[DFT (r2SCAN)] HfTi₃C₂Sb₂ (P3m1): N_5d(E_F) of Hf in states/(eV·Hf atom) = 0.50, N_3d(E_F) of Ti in states/(eV·Ti atom) = 1.02, N_2p(E_F) of C in states/(eV·C atom) = 0.082, N_5s(E_F) of Sb in states/(eV·Sb atom) = 0.025, N_5p(E_F) of Sb in states/(eV·Sb atom) = 0.54
[hybrid DFT (HSE06)] TlBiVBr₆ (P-31c): calculated E_g^dir = 3.04 eV, calculated band-gap energy (incl. SOC) = 2.05 eV
[DFT (r2SCAN)] HfCo₆Si₆ (P6/mmm) (remark: metallic, and in good metals electrons carry most of the heat): K/G = 1.55, speed of sound (longitudinal) = 7.34 km/s, sound velocity v_T (shear mode) = 4.32 km/s, v_m = 4.79 km/s, T_D = 628 K, minimal lattice thermal conductivity (k_min) = 1.7 W/m·K
[r2SCAN+U shifted to the HSE06 gap] ScZrV2O6 (P1): calculated absorption onset relative to the band gap = 0.08 eV, energy at which direct absorption first reaches 10 per micrometre = 1.80 eV, α_dir(589 nm) = 29 per μm, limiting efficiency of a 0.5-micrometre-thick solar cell based on the direct absorption spectrum = 18.0 %
[DFT (r2SCAN)] C15 TiFe2 (Fd-3m): occupation n_3d per Ti atom = 2.9, barycentre of the filled part of the Ti 3d band referenced to the Fermi energy = -2.09 eV, occupation n_3d per Fe atom = 6.8, barycentre of the filled part of the Fe 3d band referenced to the Fermi energy = -2.71 eV
[r2SCAN+U] W(PO₄)F (C2/c), T = 600 K: wavenumber below which vibrational modes carry 50% of the heat current = 61 1/cm, wavenumber below which vibrational modes carry 90% of the heat current = 306 1/cm
[r2SCAN+rVV10] tetragonal BiOCl (001)/rhombohedral BaTiO₃ (11-20): work of separation = 0.42 J/m², shortest interatomic distance across the interface = 3.01 Å, interface dipole barrier = 0.38 eV
[DFT (r2SCAN)] Ti₂Ru₃Ga (P-3m1): electric field gradient (EFG) V_zz at gallium nuclei = -0.19 ×10²¹ V/m², EFG asymmetry parameter η at the Ga site = 0.00, Ga quadrupolar coupling constant C_Q (absolute value) = 0.778 MHz, highest Ga NQR frequency = 0.389 MHz
[DFT (r2SCAN)] Ti₃TaW (C2/m): wavelength of the reflectance dip = 440 nm, R_min at the reflectivity dip = 47 %
[DFT (r2SCAN)] CaBi2GaO6 (R3): hole effective mass in the ab plane = 8.1 m_e, m_h* along c = 8.1 m_e
[r2SCAN with HSE06 band edges] ZnP₂S₆ (C2/c), Al_Zn defect, under the most favorable growth conditions for the defect: ΔH_f (E_F = E_VBM + E_g/2) = 0.89 eV
[DFT (r2SCAN)] FeCo₇ (Fm-3m): E_form = 0.0 eV per atom
[DFT (LDA)] Ba₄SbBr₅ (C2/m), (110) facet, t_film = 4.7 Å: surface ionization energy = 4.2 eV
[DFT (r2SCAN)] Tl₂U₂O₇ (Imma): mean Bader effective charge Q_B of Tl = 0.82 e, mean Bader effective charge Q_B of U = 3.02 e, mean Bader effective charge Q_B of O = -1.10 e
[r2SCAN + SOC] MgZnSi₂As₄ (I-4), CB electrons: maximum PF/τ at 300 K = 14 ×10¹⁰ W/(m K² s), maximum PF/τ at 600 K = 44 ×10¹⁰ W/(m K² s), maximum PF/τ at 900 K = 82 ×10¹⁰ W/(m K² s)
[DFT (r2SCAN)] LuRu₃O₉ (P2₁/m): C44 = 63.3 GPa, C55 = 148 GPa, C66 = 78.5 GPa, C15 = -1.5 GPa, C25 = 1.4 GPa, C35 = 13.8 GPa
[r2SCAN+rVV10] non-crystalline SiBC:H (10 at.% Si, 42 at.% B, 41 at.% C and 7 at.% H, 2.721 g/cm3) (remark: a learned potential made the glass; the glass is under strong stress): harmonic c_V at 500 K = 1.37 J g⁻¹ K⁻¹, harmonic c_V at 600 K = 1.52 J g⁻¹ K⁻¹
[HISS] TaVIr₂O₈ (Immm), (001) plane strained biaxially by -0.5%: calculated electronic band gap = 0.0 eV
[r2SCAN+rVV10] La₆P₂NSe₃ (C2/m): CIELAB lightness L* = 52, CIE 1976 a* coordinate = -8, CIE b* = -10, chroma C* = 13
[DFT (r2SCAN)] Ba₄Pt₂AuZn (P-6m2), (11-20) plane strained biaxially by +0.8%: strain perpendicular to the (11-20) plane = -0.672 %
[DFT (r2SCAN)] ScHfIr₆ (P4/mmm): resistivity × MFP, worst axis = 7.69 ×10⁻¹⁶ Ω m²
[DFT (r2SCAN)] KAtF₂ (R-3m): E_form = -2.0 eV per atom
[DFT (r2SCAN)] Sc2MgZr4 (Cmmm): mean Bader basin volume V_Bader of Sc = 20.8 Å3, mean Bader basin volume V_Bader of Mg = 10.3 Å3, mean Bader basin volume V_Bader of Zr = 28.8 Å3
[DFT (r2SCAN)] NdTmS₃ (P2₁/m) (remark: 4f levels left out): energy above the convex hull = 8 meV atom⁻¹, volumetric mass density = 5.99 g/cc
[r2SCAN+U] MgMnWO₆ (P4₂nm): hole effective mass in the ab plane = 1.7 m_e, m_h* along c = 2.2 m_e
[hybrid DFT (HSE06)] Ni₄VO₄(BO₃) (P2/m): net magnetic moment μ = 0.0 μB/atom
[r2SCAN+U shifted to the HSE06 gap] CuCoGaO₄ (Imma): calculated absorption onset relative to the band gap = 0.27 eV, energy at which direct absorption first reaches 10 per micrometre = 2.09 eV, α_dir(589 nm) = 12 per μm, limiting efficiency of a 0.5-micrometre-thick solar cell based on the direct absorption spectrum = 21.7 %
[DFT (r2SCAN)] BaSrAg₂Se₂F₂ (P4mm): vibrational free energy at 50 K = 24 meV atom⁻¹, vibrational free energy at 100 K = 18 meV atom⁻¹, vibrational free energy at 200 K = -8 meV atom⁻¹, vibrational free energy at 298 K = -44 meV atom⁻¹, vibrational free energy at 600 K = -200 meV atom⁻¹, vibrational free energy at 1000 K = -466 meV atom⁻¹
[DFT (r2SCAN)] Sr₃PtIn₃Sn₂ (P-62m), +1% [0001] uniaxial strain: near-Fermi-level density of states (DOS, window half-width ≈ 0.2 eV) = 0.371 states/eV per atom
[r2SCAN+rVV10] Ca2CeCl8 (C2/m): m*_h,a = 2.7 m_e, hole effective mass along the b axis = 3.4 m_e, effective mass of holes along c* = 20 m_e
[HSE06 + SOC] B2 BaTe, holes in the valence band: maximum PF/τ at 300 K with a Seebeck coefficient of at least 100 μV/K in magnitude = 13 ×10¹⁰ W/(m K² s)
[hybrid DFT (HSE06)] Mg₂GeS₄ (Pnma), (201) facet, terminated by S (out of 3 S), with half a plane of Mg, MgS, 2 S (out of 3 S) and Ge beneath, from the bulk band edges: surface ionization energy = 6.9 eV